Computed values

Task: estimate the PBE+U result for Eu2FeO3 (C2/c).
Answer: unit-cell volume (Z = 8) 751.7 Å³

Task: estimate the DFT-LDA result for rock-salt tantalum carbide.
Answer: unit-cell volume 85.84 Å³ and number of atoms in the cell 8

Task: estimate the r²SCAN result for Mg6SeSTe4 (C222).
Answer: unit-cell volume 726.3 Å³, number of formula units Z 2 and volume per atom 30.26 Å³

Task: estimate the HSE result for CsKVF2Br4 (I-4m2).
Answer: unit-cell volume 575.4 Å³ and number of atoms in the cell 18

Task: estimate the r²SCAN result for CeSmN2 (R-3m).
Answer: unit-cell volume (hexagonal axes) 194.3 Å³ and number of formula units Z 3

Q: What does r²SCAN give for cubic perovskite cesium strontium fluoride?
A: The unit-cell volume is 108.1 Å³, the number of atoms in the cell is 5 and the volume per atom is 21.63 Å³.

Task: estimate the r2SCANh result for Y11Ga20CrO48 (C2).
Answer: unit-cell volume 1832 Å³ and number of atoms in the cell 160

Task: estimate the PET-OMat-S+D3(BJ) (machine-learned potential) result for WGaSe4 (C2/m).
Answer: unit-cell volume (Z = 4) 509.2 Å³

Q: What does r²SCAN give for vacancy-ordered double perovskite cesium zirconium bromide?
A: The unit-cell volume is 1326 Å³ and the number of atoms in the cell is 36.

Task: estimate the r²SCAN result for Zr5O2N5 (C2/m).
Answer: unit-cell volume 287.3 Å³, number of formula units Z 2 and volume per atom 11.97 Å³

Q: What does r2SCAN+U+rVV10 give for beta-titanium trichloride?
A: The unit-cell volume is 195.8 Å³, the number of atoms in the cell is 8 and the volume per atom is 24.47 Å³.

Task: estimate the rev-vdW-DF2 result for ScTaS6 (Pm).
Answer: unit-cell volume (8 atoms) 154.9 Å³